First-principles data

r2SCAN meta-GGA run on Cd2HgO3 (R-3m, No. 166), (01-12)-oriented surface, top layer Cd, then O finished: azimuthally averaged tensile surface stress = -0.4 N/m
r2SCAN meta-GGA run on Cl2O7Sm2Ta2 (C2/m, No. 12), at 300 kelvin finished: κ_L ∥ a (within one 100 nm grain) = 2.8 W/(m K), lattice contribution to the thermal conductivity along b within one grain of size 100 nm = 7.3 W/(m K), κ_L along c in a single 100 nm grain = 2.9 W/(m K)